Computed values

We ran r²SCAN+rVV10 on wurtzite-stannite Cu$_{2}$CdSiSe$_{4}$ and found that its net moment is 0.00 μB/formula unit.